r2SCAN run on NbMn2P12 (space group C2/c), (10-1) face (remark: on (10−1), with the saddle 0.29 eV below the gas) finished: r2SCAN E_act for surface dissociation of NH3 (gas-phase initial state) = 0.00 eV